Computed values

- ordered BaIn0.5Ga0.5 (space group Amm2, orthorhombic): r2SCAN mean atoms-in-molecules (AIM) charge on Ba 1.09 e, mean atoms-in-molecules (AIM) charge on In -1.10 e, mean atoms-in-molecules (AIM) charge on Ga -1.08 e
- IrOCl3 (space group P42/mnm, tetragonal): r2SCAN+rVV10 mean atoms-in-molecules (AIM) charge on Ir 1.68 e, mean atoms-in-molecules (AIM) charge on O -0.79 e, mean atoms-in-molecules (AIM) charge on Cl -0.30 e
- Fe2ZrIn (space group Pmma): r2SCAN mean atoms-in-molecules (AIM) charge on Fe -0.40 e, mean atoms-in-molecules (AIM) charge on Zr 1.34 e, mean atoms-in-molecules (AIM) charge on In -0.55 e
- LuAg(SO4)2 (space group P21/m, monoclinic): r2SCAN mean atoms-in-molecules (AIM) charge on Ag 0.79 e, mean atoms-in-molecules (AIM) charge on Lu 2.34 e, mean atoms-in-molecules (AIM) charge on S 4.10 e, mean atoms-in-molecules (AIM) charge on O -1.42 e
- Nb2SiTe4 (space group P21/c, monoclinic): r2SCAN+rVV10 mean atoms-in-molecules (AIM) charge on Nb 1.09 e, mean atoms-in-molecules (AIM) charge on Si -0.06 e, mean atoms-in-molecules (AIM) charge on Te -0.53 e
- Na2AgMnBr6 (space group P1, triclinic): r2SCAN+U+rVV10 mean atoms-in-molecules (AIM) charge on Na 0.88 e, mean atoms-in-molecules (AIM) charge on Ag 0.64 e, mean atoms-in-molecules (AIM) charge on Mn 1.39 e, mean atoms-in-molecules (AIM) charge on Br -0.63 e
- SrCeCuTe3 (space group Cmcm, orthorhombic): r2SCAN+rVV10 mean atoms-in-molecules (AIM) charge on Sr 1.50 e, mean atoms-in-molecules (AIM) charge on Ce 1.67 e, mean atoms-in-molecules (AIM) charge on Cu 0.14 e, mean atoms-in-molecules (AIM) charge on Te -1.10 e
- LaPd5Ag2 (space group I4/mmm, tetragonal): r2SCAN mean atoms-in-molecules (AIM) charge on La 1.47 e, mean atoms-in-molecules (AIM) charge on Pd -0.34 e, mean atoms-in-molecules (AIM) charge on Ag 0.10 e